the RPA on a reaction (on r2SCAN's orbitals) gives trigonal Mg3Rh2H12 [P-3] a mean energy to give off all its H2 by the RPA of 0.26 eV per molecule.